DFT results

Zr$_4$Ta$_2$C$_5$ (zirconium tantalum carbide) (C2/m, No. 12) by r2SCAN -> formation energy -0.92 eV/atom
KNaC$_2$ (potassium sodium carbide) (Pnma, No. 62) by r2SCAN -> formation energy 0.10 eV/atom
intermetallic LaCuGa$_2$Al$_4$ (P4/mmm, No. 123) by PBEsol -> formation energy -0.41 eV/atom
α-Ta$_2$C by rev-vdW-DF2 -> formation energy -0.64 eV/atom [expt.: formation enthalpy -197.6 kJ/mol, or -0.6827 eV/atom (α, hexagonal, 298 K)]
Li$_2$RuO$_3$ (lithium ruthenium oxide) (C2/c, No. 15), C2 ordered phase, 56% dissimilar pairs by r2SCAN -> formation energy -1.76 eV/atom
YbUTe4 (Imm2) by r²SCAN+rVV10 -> formation energy -1.15 eV/atom
intermetallic HfTi$_2$Mo (Immm, No. 71) by r2SCAN -> formation energy -0.05 eV/atom
In$_2$Ti$_4$CO (P$\bar{3}$m1, No. 164) by PBEsol -> formation energy -1.10 eV/atom
Cu2HgSnTe3S (Cm) by r²SCAN+rVV10 -> formation energy -0.20 eV/atom
stannite SnZnCu$_2$Se$_4$ by r2SCAN -> formation energy -0.47 eV/atom [expt.: SnZnCu2Se4 (I-4): formation enthalpy -391.91 kJ/mol, or -0.50773 eV/atom (298 K, calorimetry from elements)]
intermetallic Ba$_6$MgIn$_5$ (Cmmm, No. 65) by r2SCAN -> formation energy -0.45 eV/atom
Li2CdFeF6 (P1) by r²SCAN+U -> formation energy -2.74 eV/atom
Nd$_3$GaO$_6$ (neodymium gallium oxide) (Cmc2$_1$, No. 36) by HSE06 -> formation energy -3.14 eV/atom
LuHSe (P$\bar{6}$m2, No. 187) by r2SCAN -> formation energy -1.55 eV/atom
ZnIn$_2$TiO$_6$ (zinc indium titanium oxide) (R3, No. 146) by r2SCAN -> formation energy -2.21 eV/atom
Mg2Ir2Ga (P4/mbm) by r2SCAN -> formation energy -0.52 eV/atom
La$_2$CoMnO$_6$ (lanthanum cobalt manganese oxide) (P2$_1$/c, No. 14) by r²SCAN+U -> formation energy -2.85 eV/atom
CoN2Se2 (C2/m) by r²SCAN+rVV10 -> formation energy -0.15 eV/atom
C4H6K2MoO11 (P21) by r²SCAN+U+rVV10 -> formation energy -1.12 eV/atom
Ca$_4$SbI$_5$ (C2/m, No. 12) by r²SCAN+rVV10 -> formation energy -1.72 eV/atom
MgAl$_6$O$_{10}$ (magnesium aluminum oxide) (Cm, No. 8) by r²SCAN0 -> formation energy -3.32 eV/atom
Ni$_3$Si$_4$O$_{14}$ (P$\bar{1}$, No. 2) by r²SCAN+U -> formation energy -2.08 eV/atom
Fe$_2$MnSi (iron manganese silicide) (Fm$\bar{3}$m, No. 225) by B3LYP -> formation energy 0.07 eV/atom
Sr$_2$NpO$_5$ (strontium neptunium oxide) (C2/c, No. 15) by r2SCAN -> formation energy -3.29 eV/atom
WMoO$_4$ (tungsten molybdenum oxide) (Cmmm, No. 65) by PBEsol -> formation energy -1.98 eV/atom
Ba$_2$RhTaO$_6$ (barium rhodium tantalum oxide) (Fm$\bar{3}$m, No. 225) by PBEsol -> formation energy -2.56 eV/atom
ZrNi$_2$B$_2$ (zirconium nickel boride) (I4/mmm, No. 139) by SevenNet-l3i5 (machine-learned potential) -> formation energy -0.69 eV/atom
intermetallic Sc$_8$Ag$_4$Ga$_3$Sn (P4/mmm, No. 123) by r2SCAN -> formation energy -0.47 eV/atom
CrMoP2 (P-6m2), 2 + 2 superlattice by HSE06 -> formation energy -0.38 eV/atom
orthorhombic LuFeO3 (Pnma) by rVV10 -> formation energy -2.57 eV/atom
NiTl$_2$GeO$_5$ (P2$_1$/m, No. 11) by r²SCAN+U -> formation energy -1.27 eV/atom
intermetallic Ba$_5$SrAu$_4$ (C2/m, No. 12) by r2SCAN -> formation energy -0.64 eV/atom